Computed values

When Ruddlesden–Popper V₂Sr₃O₇ (I4/mmm, #139) (bands: r2scan, kelvin: 600) is calculated with r²SCAN+DMFT on the frontier bands at 600 K, paramagnetic, the long-lived local moment along one axis from paramagnetic DMFT on the frontier bands is 1 μ_B.